| crystal | symmetry | theory | relative shrinkage in the random-phase approximation (RPA) [%] |
|---|---|---|---|
| ThAgPO | P4/nmm | derived from VASP (r2SCAN) and from the RPA on the volume (on r2SCAN's orbitals) | 1.2 |